DFT results

DFT-HSE06 run on BiInSe3 (space group #160), H in an interstitial position finished: (1+/0) thermodynamic transition level above the valence band edge = 1.22 eV, (1+/0) thermodynamic transition level below the conduction band edge = 0.00 eV
DFT-r2SCAN run on aluminum (Al) (space group #213) (remark: doubtful) finished: density of electronic states g(E) within roughly 0.4 eV on either side of the Fermi level = 0.364 states/eV per atom
DFT-r2SCAN run on Fe2Pd6Ga (space group #69) finished: logarithmic derivative of the magnetic moment with respect to volume = 0.21, bulk modulus (K) = 170 GPa
r2SCAN+rVV10 run on Eu2CdP2 (space group Cmc21) finished: electric field gradient (EFG) V_zz at cadmium nuclei = 5.80 ×10²¹ V/m², η of the EFG at Cd = 0.61